Calculated properties

We ran r²SCAN on Fe2CoPt4Cu (P4mm) and found that its ρλ product along the least favorable axis is 15.7 ×10⁻¹⁶ Ω m² and its charge-current spin polarization P<sub>j</sub> is 49 %.

We ran N12 on VCuSn2 (P4/mmm) (remark: not the ground state; doubtful) and found that its incompressibility is 107 GPa.

When the In<sub>x</sub>Al<sub>1−x</sub>As (x = 0.0625)/AlP<sub>1−x</sub>Sb<sub>x</sub> (x = 0.375) heterojunction (substrate: GaAs(001)) is calculated with HSE06 with spin–orbit coupling, the CBO (AlP<sub>0.625</sub>Sb<sub>0.375</sub> relative to In<sub>0.0625</sub>Al<sub>0.9375</sub>As) is -0.138 eV, the VBO (In<sub>0.0625</sub>Al<sub>0.9375</sub>As relative to AlP<sub>0.625</sub>Sb<sub>0.375</sub>) is -0.487 eV, the calculated bandgap of In<sub>0.0625</sub>Al<sub>0.9375</sub>As is 1.923 eV and the calculated bandgap of AlP<sub>0.625</sub>Sb<sub>0.375</sub> is 1.298 eV.

When IrPt<sub>3</sub>Rh<sub>4</sub> (R-3m, no. 166) (at a pressure of 3 GPa) is calculated with GGA-PBEsol, the density of states within about 0.2 eV of the Fermi energy is 1.473 states/eV per atom.

When Ag<sub>3</sub>BiSe<sub>4</sub> (I-42m, no. 121) (ε<sub>biax</sub> = -1.2% in the (001) plane) is calculated with vdW-DF-cx, the density of states within about 0.2 eV of the Fermi energy is 0.650 states/eV per atom, the E<sub>strained</sub> − E<sub>unstrained</sub> is 1.058 meV atom⁻¹ and the direction-averaged in-plane stress σ<sub>ip</sub> (positive for tension) is -0.186 GPa.

We ran r²SCAN on Hf<sub>3</sub>PdCu<sub>2</sub>Al<sub>3</sub> (P-62m, no. 189) and found that its NN Cu–Al separation is 2.49 Å, its NN Pd–Al separation is 2.59 Å and its NN Hf–Pd separation is 2.76 Å.

When TlF4 (C2/m) is calculated with HSE06, the calculated minimum direct energy gap is 4.58 eV, the calculated E<sub>gap</sub> with SO coupling is 4.36 eV and the calculated SOC-corrected minimum direct gap is 4.55 eV.

We ran r²SCAN on Y<sub>2</sub>Mg<sub>3</sub>Pd<sub>2</sub> (C2/m, no. 12) and found that its ε<sub>1</sub> at 633 nm is -9.8 and its imaginary part of the dielectric constant at a wavelength of 633 nm is 14.

We ran PET-OMat-S (machine-learned potential) on SrPtSn2Ge (I4mm) and found that its C44 is 22.15 GPa, its Poisson's ratio (Hill) is 0.350, its longitudinal acoustic velocity (polycrystalline average) is 3.267 km s⁻¹, its shear sound speed (polycrystalline) is 1.568 km s⁻¹ and its Debye temperature derived from elastic moduli is 179.5 K.

We ran r²SCAN on ScCoGa<sub>4</sub> (Cmcm, no. 63) and found that its C<sub>abs</sub>/V of a small sphere in water (400–700 nm) is 11 μm²/μm³ and its C<sub>abs</sub>/V of a small sphere in water (700–1350 nm) is 4.3 μm²/μm³.

We ran HSE06 on NaLiPuO3 (P21/m) and found that its calculated band gap is 2.63 eV.

When HfTa<sub>2</sub>Se<sub>6</sub> (C2/m, no. 12) is calculated with r2SCAN+rVV10, the NN Ta–Se separation is 2.57 Å and the NN Hf–Se separation is 2.64 Å.